| Compound | Space group | Case | Method | Calculated band gap [eV] |
|---|---|---|---|---|
| Ag1 Li1 O4 Sr2 | P4/mmm, tetragonal | +3% uniaxial strain along [001], other dimensions held | HSEsol | 2.40 |
| Bi1 Ca2 I1 | Fd-3m, cubic | - | HSE06 | 1.59 |
| As1 O4 Ta1 | P-1, triclinic | - | HSE06 | 3.94 |
| As1 Mg1 O1 Y1 | P4/nmm, tetragonal | - | HSE06 | 1.74 |
| Ca2 Hg1 Pb1 | Fm-3m, cubic | - | HSE06 | 0.00 |
| Cu4 Sr3 Zn2 | C2/m, monoclinic | - | r2SCAN | 0.00 |
| Ga1 O6 Sb1 Ti1 | P21/c, monoclinic | - | r2SCAN+rVV10 | 2.14 |
| Cr2(PO4)(P2O7) | C2/c | - | HSE06 | 0.52 |
| TiTaCu4 | Immm | - | HISS | 0.00 |
| Ge2 La5 Te2 | Cmce, orthorhombic | - | r2SCAN+rVV10 | 0.00 |
| Tl2HgSiSe4 | I-42m | - | HSE06 | 1.43 |
| Ra2LuRuO6 | Fm-3m | - | HSE06 | 2.21 |